Computed values

## SrZr2Pt2 in I4/mmm
r2SCAN results
states at the Fermi level: 0.52 per eV per atom

## Zr7Te in Fm-3m
r2SCAN results
states at the Fermi level: 0.98 per eV per atom

## Ba8AgZn2 in No. 12
r2SCAN results
states at the Fermi level: 1.04 per eV per atom

## ScCoIr in Imma
r2SCAN results
states at the Fermi level: 0.61 per eV per atom

## cubic SrTaO3
r2SCAN results
states at the Fermi level: 0.22 per eV per atom

## RhTiTe4 in No. 12
r2SCAN+rVV10 results
states at the Fermi level: 0.38 per eV per atom

## La2MgSnC in No. 123
r2SCAN results
states at the Fermi level: 0.16 per eV per atom

## YSc2In in No. 119
r2SCAN results
states at the Fermi level: 0.47 per eV per atom

## TaNiIr in No. 194
r2SCAN results
states at the Fermi level: 0.21 per eV per atom

## CeIrAl in No. 62
r2SCAN results
states at the Fermi level: 0.97 per eV per atom

## MnFe3Ga in No. 11
r2SCAN results
states at the Fermi level: 0.53 per eV per atom

## W2Ir2PtB5 in No. 44
r2SCAN results
states at the Fermi level: 0.33 per eV per atom

## Sc2Hf2Co3 in R-3m
r2SCAN results
states at the Fermi level: 0.46 per eV per atom

## Sn6As2Te3S in No. 12
r2SCAN+rVV10 results
states at the Fermi level: 0.42 per eV per atom

## Li3PuTi2S6 in C2/m
r2SCAN results
states at the Fermi level: 0.21 per eV per atom

## Y2Cu2SnSi in No. 187
r2SCAN results
states at the Fermi level: 0.34 per eV per atom